First-principles data

Compound; Symmetry; Functional; Result
orthorhombic HfTiCN; Pmn21; PBEsol; "volume of the conventional unit cell 90.60 Å³; number of atoms in the cell 8; volume per atom 11.32 Å³"
rhombohedral ordered Hg0.2Zn0.8Se0.6Te0.4; R3m; N12; "unit cell volume (hexagonal axes) 780.3 Å³; number of atoms in the cell 30; volume per atom 26.01 Å³"
hexagonal CaAgP; P-62m; r2SCAN; "conventional cell volume 178.8 Å³; number of atoms in the cell 9"
cubic perovskite cesium calcium bromide; Pm-3m; PBE; "unit-cell volume 191.8 Å³; number of formula units Z 1; volume per atom 38.36 Å³"
monoclinic CrZrTe4; P2/m; r2SCAN+rVV10; unit cell volume (6 atoms) 171.4 Å³
monoclinic C4H6N2S3; P21/c; PET-MAD-S 1.6+D3(BJ) (machine-learned potential); "cell volume 1478 Å³; number of atoms in the cell 120"
tetragonal Ag2HgSnTe4; I-4; r2SCANh; "unit cell volume (Z = 2) 541.9 Å³; volume per atom 33.87 Å³"
ZrPtSi; F-43m; PBE; unit cell volume (Z = 4) 230.4 Å³
orthorhombic NiHg3; Fmmm; r2SCAN; "unit cell volume 1360 Å³; number of formula units Z 16; volume per atom 21.25 Å³"
monoclinic ordered ZnYCuAs1.5P0.5; Cm; PET-MAD-S 1.6 (machine-learned potential); "unit-cell volume (20 atoms) 380.0 Å³; volume per atom 19.00 Å³"
AlB2-type MnB2; P6/mmm; vdW-DF2; volume of the conventional unit cell (Z = 1) 24.12 Å³
C30H32N2; P-1; r2SCAN+rVV10; "volume of the conventional unit cell 567.7 Å³; number of atoms in the cell 64"
hcp Ta; P63/mmc; PET-OMat-S (machine-learned potential); "unit cell volume 37.53 Å³; number of atoms in the cell 2; volume per atom 18.77 Å³"
MnNiBe2; P4/mmm; r2SCAN+rVV10; unit-cell volume (4 atoms) 38.40 Å³
tetragonal Mn4NiPd5Cu2; I4/mmm; r2SCAN; "unit cell volume 336.6 Å³; number of atoms in the cell 24; volume per atom 14.03 Å³"
trigonal Ti3Tc2Zn; P-3m1; r2SCAN+rVV10; "cell volume V 88.44 Å³; number of formula units Z 1"
rhombohedral Sr8Ir4CoPt3; R3m; SevenNet-l3i5 (machine-learned potential); "volume of the unit cell (hexagonal axes) 1636 Å³; number of atoms in the cell 48"
tetragonal YCo2Sb2; I4/mmm; PBEsol; "volume of the unit cell (10 atoms) 187.4 Å³; volume per atom 18.74 Å³"
tetragonal NaTlIn2I8; I-4m2; r2SCAN+rVV10; "cell volume V (24 atoms) 1119 Å³; volume per atom 46.63 Å³"
hexagonal TlScS2; P63/mmc; PBEsol; "cell volume 177.4 Å³; number of formula units Z 2; volume per atom 22.17 Å³"
triclinic C16H11IO; P1; r2SCAN+rVV10; "cell volume 312.2 Å³; number of formula units Z 1; volume per atom 10.77 Å³"
tetragonal Eu2WO2N2; I4/mmm; r2SCAN+rVV10; "cell volume V 191.1 Å³; number of atoms in the cell 14; volume per atom 13.65 Å³"
hexagonal Be5Ti; P6/mmm; PET-OMAD-S (machine-learned potential); "unit cell volume 55.97 Å³; number of atoms in the cell 6"
trigonal EuZn2P2; P-3m1; PBEsol; volume of the unit cell (5 atoms) 94.05 Å³